Simulation summary

With r2SCAN, we obtain for CdCu4Yb (F-43m, no. 216) (remark: metallic, and in good metals electrons carry most of the heat) a bulk over shear modulus of 2.60, a longitudinal sound speed of 4.02 km/s, a transverse sound speed of 2.03 km/s, a mean sound speed of 2.27 km/s, a Debye temperature of 274 K and a minimum lattice thermal conductivity of 0.73 W/(m K).
Calculations on ordered Mg0.5Zn0.5WN2 (P-3m1, no. 164) with r2SCAN yield a mean Bader basin volume (Mg) of 4.5 Å³, a mean Bader basin volume (Zn) of 8.6 Å³, a mean Bader basin volume (W) of 10.8 Å³ and a mean Bader basin volume (N) of 11.2 Å³.